Simulation summary

r²SCAN run on FeO48PSi22 in P1, triclinic finished: shear modulus G = 41 GPa, E = 90 GPa
r²SCAN run on AuCa6Sr2 in Fm-3m, cubic finished: E_f = -0.20 eV atom⁻¹
r2SCAN+U and HSE06 run on BiMn2O5 in Pbam, orthorhombic finished: strongest IR peak position = 399 cm^-1, integrated IR intensity (strongest peak) = 1804 km/mol, total IR intensity = 8355 km/mol, largest ω_LO among the polar modes = 705 cm^-1
r2SCAN+rVV10 run on I4/m Ti4O5(001) on I4/mmm Sr4P2O(001) finished: shortest film–substrate distance = 2.34 Å, interfacial dipole shift = -0.160 eV
r²SCAN run on N8Nb3Sc3Ti in R-3m, rhombohedral finished: unscreened plasma frequency = 4.49 eV, rms Fermi velocity ⟨v_F²⟩^(1/2) = 6.24 ×10⁵ m/s, ρ_0λ product = 16.3 ×10⁻¹⁶ Ω m², ω_p,min = 3.41 eV, largest principal value of ω_p = 4.95 eV, ρ_0λ along the best axis = 13.5 ×10⁻¹⁶ Ω m²
r²SCAN run on HfN4Ti4 in C2/m, monoclinic finished: atomic volume = 11.1 Å^3/atom
r2SCAN+rVV10 run on KIBr4 in I4/mcm finished: mean K Bader volume = 20.8 Å^3, mean I Bader volume = 30.1 Å^3, mean Br Bader volume = 38.2 Å^3
r2SCAN+D4 run on Bi2O8Sb4Te in P-1, triclinic finished: electron effective mass = 0.64 m_0